According to r²SCAN, the (100) surface of Ca2Pd2Al in C2/c (ending in Ca over Pd) has a surface formation energy of 0.96 J m-2.

At the r2SCAN+SOC level, a neutral Ru-on-vanadium antisite defect (Ru_V) in orthorhombic V-Ru-Co-Pt compound VRuCoPt in Pmmm, no. 47 (pure-element reservoirs, 32-atom supercell) (remark: doubtful: it includes the strain energy of another functional's geometry) shows a formation enthalpy of 2.21 eV.

At the r²SCAN level, rhombohedral bismuth oxide (BiO2) in R3m, no. 160 shows a D(EF) with spin-orbit interaction of 0.14 per eV per atom.

According to r2SCAN with HSE06 band edges, a Se-on-S antisite defect (Se_S) in monoclinic Cu2In2SeS3 in C2, no. 5 (4c site (0.25, 0.74, 0.72), most favorable growth conditions for this defect) has a defect formation enthalpy with the Fermi energy at midgap of 0.03 eV.

At the r2SCAN+rVV10 level, triclinic C32H32CuN2O10 in P-1, no. 2 shows a hole effective mass at 5° from the c axis of 36 m0.

At the rSCAN level, orthorhombic lanthanum titanium zirconium oxide (La4TiZrO10) in Amm2, no. 38 shows a directionally averaged hole effective mass (harmonic mean) of 2.729 m0.

At the r²SCAN level, Mn9CoAl10 in P4/m shows a maximum local magnetic moment of 3.17 μB, a magnetization of 0.06 T, an absolute spin polarisation at the Fermi level of 14 % and a ferromagnetic stabilization energy relative to the lowest competing magnetic order of -43 meV per magnetic atom.

At the r²SCAN level, La2IrAg in P21/m shows an interband ε2 averaged over 800–2500 nm of 29.